Formula	Space group	Theory	Result
Mg3InSn2	#65	r2SCAN	C44 10.9 GPa; C55 11.6 GPa; C66 17.3 GPa
La6Zn5Sn	#65	r2SCAN	C11 86.4 GPa; C12 26.1 GPa; C13 38.9 GPa; C22 75.5 GPa; C23 40.6 GPa; C33 64.6 GPa
Y2TeS2	Immm	r2SCAN+rVV10	C11 95.0 GPa; C12 31.9 GPa; C13 29.4 GPa; C22 135 GPa; C23 36.3 GPa; C33 64.6 GPa
C5H8N4O4	#9	r2SCAN+rVV10	C44 9.9 GPa; C55 12.3 GPa; C66 12.4 GPa; C15 7.5 GPa; C25 0.9 GPa; C35 9.1 GPa
BiTaS4	#12	r2SCAN+rVV10	C46 -18.0 GPa
HfFe6Ga6	#71	r2SCAN	C11 254 GPa; C12 56.9 GPa; C13 102 GPa; C22 288 GPa; C23 58.2 GPa; C33 274 GPa
Ba3Sb2O6	#2	r2SCAN	C44 29.3 GPa; C55 22.4 GPa; C66 25.2 GPa; C14 -7.8 GPa; C15 -1.4 GPa; C16 4.8 GPa
ZnScGaO4	R3m	r2SCAN	C11 286 GPa; C12 147 GPa; C13 130 GPa; C33 283 GPa; C44 65.1 GPa; C14 -7.8 GPa
Ca2Mg12In7	#147	r2SCAN	C15 1.4 GPa
zinc nitride fluoride (Zn2NF)	#33	r2SCAN	C44 24.5 GPa; C55 26.3 GPa; C66 16.9 GPa
Mn2Al3	P-1	r2SCAN	C44 54.0 GPa; C55 82.8 GPa; C66 79.9 GPa; C14 0.6 GPa; C15 8.6 GPa; C16 -12.2 GPa
Sr2Al2Si	#12	r2SCAN	C46 -4.0 GPa
Ca2LuRuO6	P21/c	r2SCAN	C44 83.6 GPa; C55 66.8 GPa; C66 102 GPa; C15 -1.7 GPa; C25 8.5 GPa; C35 -8.4 GPa
Ba6P3O	Cmc21	r2SCAN+rVV10	C44 8.0 GPa; C55 9.3 GPa; C66 5.1 GPa
dimanganese nitride (Mn2N)	#162	r2SCAN	C11 218 GPa; C12 54.2 GPa; C13 51.6 GPa; C33 210 GPa; C44 90.0 GPa; C15 -0.9 GPa
La2NiPN	#11	r2SCAN	C46 -0.1 GPa
Hf3RhC	#63	r2SCAN	C11 276 GPa; C12 140 GPa; C13 106 GPa; C22 249 GPa; C23 142 GPa; C33 268 GPa
VPt4	I4/m	r2SCAN	C11 373 GPa; C12 173 GPa; C13 198 GPa; C33 332 GPa; C44 127 GPa; C66 87.3 GPa
Nb5Pd4Si4	#87	r2SCAN	C16 -5.6 GPa
TaNi5Al4	P4/mmm	r2SCAN	C11 237 GPa; C12 165 GPa; C13 159 GPa; C33 249 GPa; C44 133 GPa; C66 114 GPa
Pt4Cu3Sb	#139	r2SCAN	C11 275 GPa; C12 162 GPa; C13 180 GPa; C33 236 GPa; C44 71.0 GPa; C66 83.4 GPa
La3As2Se	#71	r2SCAN+rVV10	C44 29.1 GPa; C55 76.1 GPa; C66 29.5 GPa
iron uranate (FeUO4)	#29	r2SCAN+U	C11 225 GPa; C12 112 GPa; C13 91.3 GPa; C22 178 GPa; C23 101 GPa; C33 165 GPa
C4H16Br3CeO4	P-1	r2SCAN+rVV10	C11 23.5 GPa; C12 8.9 GPa; C13 15.4 GPa; C22 20.8 GPa; C23 10.1 GPa; C33 25.3 GPa